{"compound": "BaCeAgSe2S", "space_group": "Cmcm, orthorhombic", "method": "r2SCAN+rVV10", "convex hull distance ΔE_hull [meV/atom]": 0.0, "cohesive energy per atom [eV per atom]": 4.90, "density ρ [g/cm³]": 5.90}
{"compound": "Tl2ZnPu3O12", "space_group": "C2/m", "method": "DFT-r2SCAN", "convex hull distance ΔE_hull [meV/atom]": 124, "cohesive energy per atom [eV per atom]": 4.82, "density ρ [g/cm³]": 7.53, "formation enthalpy with spin-orbit coupling [eV per atom]": -2.138}
{"compound": "SrCu(OH)4·H2O", "space_group": "P2/c, monoclinic", "method": "r2SCAN+U", "convex hull distance ΔE_hull [meV/atom]": 7, "density ρ [g/cm³]": 3.13}
{"compound": "FrAmNb2O7", "space_group": "Pmc21, orthorhombic", "method": "DFT-r2SCAN", "convex hull distance ΔE_hull [meV/atom]": 17, "density ρ [g/cm³]": 7.42, "formation enthalpy with spin-orbit coupling [eV per atom]": -2.957}
{"compound": "Zn4FeSe5", "space_group": "R3m, rhombohedral", "method": "DFT-r2SCAN", "convex hull distance ΔE_hull [meV/atom]": 30, "cohesive energy per atom [eV per atom]": 3.05, "density ρ [g/cm³]": 5.20}
{"compound": "SrAc2H4S2", "space_group": "I4/mmm", "method": "DFT-r2SCAN", "convex hull distance ΔE_hull [meV/atom]": 50, "cohesive energy per atom [eV per atom]": 4.10, "density ρ [g/cm³]": 5.86, "formation enthalpy with spin-orbit coupling [eV per atom]": -1.421}
{"compound": "NaAg2Cl5", "space_group": "Cmcm, orthorhombic", "method": "r2SCAN+rVV10", "convex hull distance ΔE_hull [meV/atom]": 52, "cohesive energy per atom [eV per atom]": 2.67, "density ρ [g/cm³]": 3.44}
{"compound": "EuGe2I6", "space_group": "C2/m, monoclinic", "method": "r2SCAN+rVV10", "convex hull distance ΔE_hull [meV/atom]": 17, "cohesive energy per atom [eV per atom]": 2.94, "density ρ [g/cm³]": 5.08, "formation enthalpy with spin-orbit coupling [eV per atom]": -0.791}
{"compound": "Ag2BeGeO4", "space_group": "I-4, tetragonal", "method": "DFT-r2SCAN", "convex hull distance ΔE_hull [meV/atom]": 19, "cohesive energy per atom [eV per atom]": 4.57, "density ρ [g/cm³]": 6.37}
{"compound": "SrB2O4", "space_group": "Cccm", "method": "DFT-r2SCAN", "convex hull distance ΔE_hull [meV/atom]": 97, "cohesive energy per atom [eV per atom]": 6.47, "density ρ [g/cm³]": 3.83}
{"compound": "ScAsS", "space_group": "Pnma", "method": "DFT-r2SCAN", "convex hull distance ΔE_hull [meV/atom]": 111, "cohesive energy per atom [eV per atom]": 4.75, "density ρ [g/cm³]": 4.26}
{"compound": "Na3Fe(SO4)3", "space_group": "R-3, rhombohedral", "method": "r2SCAN+U", "convex hull distance ΔE_hull [meV/atom]": 0.0, "density ρ [g/cm³]": 2.91}